First-principles data

CaAu2GeS4 (space group I222) / HSE / volume per atom: 25 Å³ per atom
MgNiAs (space group P4/nmm) / r²SCAN / product of resistivity and electron mean free path along the least favourable axis: 17.3 ×10⁻¹⁶ Ω m²
LaGa2Bi (space group P4/mmm) / r2SCAN+rVV10 / mean net atomic charge of La from Bader analysis: 1.33 e / mean net atomic charge of Ga from Bader analysis: -0.36 e / mean net atomic charge of Bi from Bader analysis: -0.62 e
La2YRhO6 (space group P2_1/c), La-on-Y antisite defect, at the allowed chemical potentials that minimize its formation energy / r2SCAN with HSE06 band edges / ΔHf (EF = E_VBM + Eg/2): 0.97 eV
KSr(CO3)F (space group P-6m2) / r²SCAN / net spin moment: 0.0 Bohr magnetons per atom
Y2Cu3Ag (space group P4mm) / r²SCAN / Vzz(Ag): 0.78 ×10²¹ V/m² / silver electric field gradient (EFG) asymmetry parameter: 0.00
V6Mn5Ni (space group Immm) / r²SCAN / product of resistivity and electron mean free path along the least favourable axis: 12.5 ×10⁻¹⁶ Ω m² / spin polarisation of the current: -54 %
LaAgTeS (space group R-3m) / r2SCAN+rVV10 shifted to the HSE06 gap / calculated onset energy in excess of the band gap Eg: 0.19 eV / threshold energy for direct absorption of 10 per micrometer: 2.92 eV / direct optical absorption coefficient α at λ = 589 nm: 0.00 per μm / theoretical maximum power conversion efficiency of a 0.5 μm thick solar cell from direct absorption: 9.4 %
NaPdUS3 (space group Cmcm) / r²SCAN / max. atomic-sphere spin moment ms: 1.43 μ_B
ThHfO4 (space group P2_1/c), start: r²SCAN, carriers: holes / G₀W₀@r2SCAN, with spin-orbit coupling where it matters, averaged at 300 K, over all directions / average hole effective mass (G0W0): 5.65 m_0
TiV2Fe3 (space group P4/mmm) / r2SCAN + SOC / magnetocrystalline anisotropy coefficient: -0.046 MJ/m³ / magnetocrystalline energy: -0.0045 meV per magnetic atom / spin magnetization: 0.30 T
Bi2SeO6 (space group Ccce) / GGA-PBEsol / formation energy: -1.1 eV per atom
Pd2Pt2Al (space group I4/mmm), +3% uniaxial strain along [100] / MACE-MPA-0 (machine-learned potential) / strain energy Es: 4.677 meV/atom / uniaxial tensile stress (negative in compression): 2.967 GPa
K2AgPdF6 (space group Fm-3m) / r²SCAN / CIE 1976 lightness: 59 / colour parameter a*: -22 / colour coordinate b*: -13 / C*: 25
CsRbAuP (space group Amm2), neutral Au vacancy, 32-atom cell / DFT-LDA (remark: doubtful: the moment doesn't fit the electron count, so bands are partly filled on this k-mesh) / total spin magnetic moment of the cell: 0.741 μ_B / maximum local spin moment: 0.098 μ_B
Zr2IrAs (space group P2_1/m) / r²SCAN (remark: metallic, and in good metals electrons carry most of the heat) / bulk-to-shear modulus ratio: 2.12 / P-wave velocity VP: 5.03 km s⁻¹ / transverse speed of sound: 2.71 km s⁻¹ / average speed of sound: 3.02 km s⁻¹ / Debye temperature TD: 336 K / minimum lattice contribution to the thermal conductivity: 0.81 W m-1 K-1
TiSi3TaC5 (space group P3m1) / LAK (remark: doubtful: it includes the strain energy of another functional's geometry) / formation energy: -0.2 eV per atom
C10H14N2NiO6 (space group P2_1) / r2SCAN+rVV10 / electron effective mass m*: 7.60 m_0
Zr2FeCu (space group Fm-3m) / r²SCAN / bare intraband plasma frequency ħω_p: 4.49 eV / energy of the lowest plasmon mode: 14.87 eV / solar absorptance of an opaque sample: 43 % / T_vis of a 10 nm film: 30 % / mean imaginary part of the interband dielectric function from 800 to 2500 nm: 32
Co3Ag2Sn (space group C2/m) / rev-vdW-DF2 / density of states within about 0.2 eV of the Fermi energy: 0.896 states/eV per atom / spin polarization P close to the Fermi level: -61.00 % / maximum local spin moment: 1.745 μ_B
Pm-3m YPt3(100) on Fd-3m CoAl2O4(100) / r2SCAN+rVV10 / minimum atom–atom distance between film and substrate: 2.10 Å / interface dipole (ID): -1.99 eV
Al2Si4O10(O2) (space group P-1) / Boltzmann equation in r2SCAN+rVV10 / wave-like tunneling fraction of the lattice thermal conductivity at room temperature from the Boltzmann transport equation with r2SCAN: 2.30 % / lattice thermal conductivity anisotropy κ_max/κ_min at room temperature (dispersion-corrected r2SCAN): 12.6 / lowest principal lattice thermal conductivity at room temperature from the phonon Boltzmann equation with r2SCAN force constants: 2.45 W m-1 K-1 / mean fractional phonon linewidth ⟨Γ/ω⟩ at room temperature from vdW-corrected r²SCAN: 1.0 % / lattice thermal conductivity (κxx + κyy + κzz)/3 at room temperature (r2SCAN, BTE): 19.74 W m-1 K-1
ordered Nb3Te0.5S0.5 (space group F4_132), periodic 2/2 multilayer / r²SCAN / density of states within about 0.4 eV of the Fermi energy: 0.563 states/eV per atom
RbBaInAs2 (space group C2/m) / r2SCAN+rVV10 / 4p orbital population per Rb atom (occupied states): 6.0 / DOS-weighted average of E − E_VBM over occupied Rb 4p states: -12.04 eV / 5p orbital population per Ba atom (occupied states): 6.0 / DOS-weighted average of E − E_VBM over occupied Ba 5p states: -13.35 eV / 5s orbital population per In atom (occupied states): 1.1 / DOS-weighted average of E − E_VBM over occupied In 5s states: -5.55 eV